Q: What does r²SCAN give for Cu2O(AsO4) in Pc?
A: The magnetization M is 0.00 μB/atom.

Task: estimate the r2SCAN+U result for MnV(PO4)2F2 in P-1.
Answer: magnetization M 0.00 μB/atom

Q: What does r²SCAN give for Ti2PdPt in Cmmm?
A: The magnetization M is 0.00 μB/atom.

Q: What does GGA-PBEsol give for the (100) FeGaAl surface in I4mm (12.1 Å thick layer)?
A: The magnetization M is 0.16 μB/atom.

Task: estimate the r2SCAN+rVV10 result for BaSnN2 in Cmce.
Answer: magnetization M 0.00 μB/atom

Task: estimate the r²SCAN result for Tb3Ni6Sn5 in Immm (remark: 4f moments left out).
Answer: magnetization M 0.00 μB/atom

Q: What does r²SCAN give for EuPd2P2 in I4/mmm?
A: The magnetization M is 0.00 μB/atom.

Task: estimate the r²SCAN result for Na2Yb(CO3)2F in C2/c.
Answer: magnetization M 0.08 μB/atom